Compound, Symmetry, Method, Density of states at the Fermi level [per eV per atom]
Sc6GeAs2Te3, C2/m, r²SCAN, 0.40
AgIr2La2, Immm, r²SCAN, 0.61
InZn3Pd2, P6/mmm, r²SCAN, 0.36
Rh7Ba3Si2, R-3m, r²SCAN, 0.53
L13 CuPt3, -, r²SCAN, 0.73
ordered Zr0.8Ti0.2Ru, P4/mmm, r²SCAN, 0.26
CaRh2In, P4/mmm, r²SCAN, 0.39
Ni8CoSc3, R3m, r²SCAN, 0.72